Compound & Symmetry & System & Method & Result \\
\hline
orthorhombic perovskite ScAlO$_{3}$(0 0 1) surface & - & terminated by 2 O, with O beneath & r²SCAN & Δz of surface O (positive away from the slab center) -0.13 Å \\
BaAg$_{2}$As$_{2}$(0 0 1) surface & I4/mmm & terminated by half a plane of Ba, with As beneath & r²SCAN & Δz of surface Ba (positive away from the slab center) -0.39 Å \\
CaRu$_{2}$GeC(1 0 0) surface & Cmcm & CaRu$_{2}$GeC-terminated, with CaRu$_{2}$GeC beneath & r²SCAN & Δz of surface Ca (positive away from the slab center) -0.22 Å; Δz of surface Ru (positive away from the slab center) -0.07 Å; Δz of surface Ge (positive away from the slab center) 0.03 Å; Δz of surface C (positive away from the slab center) -0.04 Å \\
double perovskite Sr$_{2}$AlTaO$_{6}$(3 1 1) surface & - & terminated by half a plane of Ta, with SrO$_{3}$ beneath & r²SCAN & Δz of surface Ta (positive away from the slab center) -0.18 Å \\
Sn$_{5}$TeSe$_{4}$(1 0 0) surface & I4 & Se-terminated, with Sn beneath & r2SCAN+rVV10 & Δz of surface Se (positive away from the slab center) -0.30 Å \\
MgInBr3 & Pnma & (101) surface, ending in In over Br, In, 2 Br and Mg & r2SCAN+rVV10 & Δz of surface In (positive away from the slab center) -0.42 Å \\
Ca$_{6}$Se$_{5}$S(1 0 $\bar{1}$) surface & C2/m & Ca$_{6}$Se$_{5}$S-terminated, with Ca$_{6}$Se$_{5}$S beneath & r2SCAN+rVV10 & Δz of surface Ca (positive away from the slab center) -0.08 Å; Δz of surface Se (positive away from the slab center) 0.06 Å; Δz of surface S (positive away from the slab center) -0.05 Å \\
Y2IrGe2 & C2/m & (20-1) surface, ending in Y over YGe & r²SCAN & Δz of surface Y (positive away from the slab center) -0.18 Å \\
Ti$_{4}$NbC$_{4}$(1 0 1) surface & I4/m & Ti-terminated, with C and Ti beneath & r²SCAN & Δz of surface Ti (positive away from the slab center) -0.15 Å \\
Zr5GaSn3 & P63/mcm & (10-11) surface, ending in half a plane of Zr2Ga over Sn & r²SCAN & Δz of surface Ga (positive away from the slab center) -0.07 Å \\
Heusler Ru2TiSn & Fm-3m & (110) surface, ending in Ru2TiSn over Ru2TiSn & r²SCAN & Δz of surface Ru (positive away from the slab center) -0.14 Å; Δz of surface Ti (positive away from the slab center) -0.13 Å; Δz of surface Sn (positive away from the slab center) 0.26 Å \\
melilite-type Ca$_{2}$ZnSi$_{2}$O$_{7}$(1 0 1) surface & - & terminated by O (out of 3 O), with Ca, 2 O (out of 3 O) and Si beneath & r²SCAN & Δz of surface O (positive away from the slab center) 0.02 Å \\
CrVO4-type FeVO$_{4}$(0 0 1) surface & - & terminated by half a plane of Fe, with O beneath & r2SCAN+U & Δz of surface Fe (positive away from the slab center) -0.14 Å \\
SrZrP$_{2}$(0001) surface & R$\bar{3}$m & terminated by half a plane of Sr, with P beneath & r²SCAN & Δz of surface Sr (positive away from the slab center) -0.33 Å \\
Sn$_{5}$Te$_{6}$(01$\bar{1}$2) surface & R$\bar{3}$m & terminated by half a plane of Sn, with Sn, Te, Te, Te, Sn, Sn and Te beneath & r2SCAN+rVV10 & Δz of surface Sn (positive away from the slab center) -0.23 Å \\
La$_{3}$C$_{3}$Cl$_{2}$(1 0 2) surface & P2$_{1}$/c & La-terminated, with LaC$_{2}$Cl beneath & r²SCAN & Δz of surface La (positive away from the slab center) -0.05 Å \\
SrAu$_{3}$Al$_{2}$(0 0 1) surface & Pnma & Au-terminated, with Au and 2 Al beneath & r²SCAN & Δz of surface Au (positive away from the slab center) -0.27 Å \\
LaRuSi$_{2}$(1 0 $\bar{1}$) surface & P2$_{1}$/m & La-terminated, with Ru beneath & r²SCAN & Δz of surface La (positive away from the slab center) -0.17 Å \\
Ge$_{4}$TeSe$_{3}$(1 1 0) surface & Pmn2$_{1}$ & terminated by half a plane of Te, with Ge beneath & r2SCAN+rVV10 & Δz of surface Te (positive away from the slab center) 0.09 Å \\
ZrCoBi(1 0 0) surface & F$\bar{4}$3m & terminated by half a plane of Co, with ZrBi beneath & r²SCAN & Δz of surface Co (positive away from the slab center) -0.39 Å \\
YAlSi(1 3 0) surface & Cmcm & Si-terminated, with Y beneath & r²SCAN & Δz of surface Si (positive away from the slab center) 0.01 Å \\
BiMg$_{2}$O$_{2}$(PO$_{4}$) & Cmcm & (2 2 1) surface plane, O-terminated, with O beneath & r²SCAN & Δz of surface O (positive away from the slab center) -0.45 Å \\
Er$_{2}$Mo$_{2}$C$_{3}$(1 0 0) surface & C2/m & terminated by half a plane of C, with Er beneath & r²SCAN & Δz of surface C (positive away from the slab center) -0.26 Å \\
SrGeO$_{3}$(0 1 1) surface & P$\bar{1}$ & terminated by Sr (out of SrO$_{2}$), with O, 2 O (out of GeO$_{3}$), O, SrGe, GeO (out of GeO$_{3}$), O, Sr, 2 O (out of SrO$_{2}$) and Ge$_{2}$O$_{2}$ beneath & r²SCAN & Δz of surface Sr (positive away from the slab center) -0.32 Å \\
MoSi2-type Ti2Pd & I4/mmm & (103) surface, ending in Ti2Pd over Ti2Pd & r²SCAN & Δz of surface Ti (positive away from the slab center) -0.01 Å; Δz of surface Pd (positive away from the slab center) -0.18 Å \\
Pt$_{2}$Al(2 1 0) surface & Pnma & PtAl-terminated, with Pt beneath & r²SCAN & Δz of surface Al (positive away from the slab center) -0.06 Å; Δz of surface Pt (positive away from the slab center) -0.11 Å \\
Pr$_{2}$Ni$_{2}$Cd(1 0 0) surface & P4/mbm & Pr-terminated, with Ni beneath & r²SCAN & Δz of surface Pr (positive away from the slab center) -0.04 Å \\
Hf$_{6}$N$_{5}$(1 0 $\bar{1}$) surface & C2/m & Hf$_{6}$N$_{5}$-terminated, with Hf$_{6}$N$_{5}$ beneath & r²SCAN & Δz of surface Hf (positive away from the slab center) -0.10 Å; Δz of surface N (positive away from the slab center) 0.08 Å \\
Ca2Ir2InSn3 & Cm & (010) surface, ending in Ca2Ir2InSn3 over Ca2Ir2InSn3 & r²SCAN & Δz of surface Ca (positive away from the slab center) -0.01 Å; Δz of surface Ir (positive away from the slab center) -0.18 Å; Δz of surface In (positive away from the slab center) 0.10 Å; Δz of surface Sn (positive away from the slab center) 0.11 Å \\
BaAuP(10$\bar{1}$0) surface & P6$_{3}$/mmc & terminated by half a plane of Ba, with AuP beneath & r2SCAN+rVV10 & Δz of surface Ba (positive away from the slab center) -0.18 Å \\
NiP$_{2}$O$_{6}$(0 0 1) surface & C2/c & terminated by half a plane of O, with half a plane of Ni, P, O, half a plane of O and O beneath & r2SCAN+U & Δz of surface O (positive away from the slab center) -0.02 Å \\
CaRu$_{2}$Ge$_{2}$(1 0 1) surface & I4/mmm & terminated by half a plane of Ca, with Ru beneath & r²SCAN & Δz of surface Ca (positive away from the slab center) -0.33 Å \\